Simulation summary

| Crystal | Space group | Method | Result |
|---|---|---|---|
| pyrochlore Cd2Ru2O7 | - | DFT-r2SCAN | mean field temperature 193 K; Curie Weiss temperature -527 K; magnon bandwidth 119 meV; fastest magnon speed 37 km/s |
| CsCr3S5 | C2/m | DFT-r2SCAN | mean field temperature 365 K; Curie Weiss temperature 103 K |